RPBE gives the Th2YGeSi4(010) surface (Amm2) a RPBE-calculated adsorption energy E_ads for NH of -0.33 eV, a RPBE-calculated adsorption energy E_ads for NH2 of -1.11 eV and an E_ads(NH) − E_ads(NH2) (RPBE) of 0.78 eV.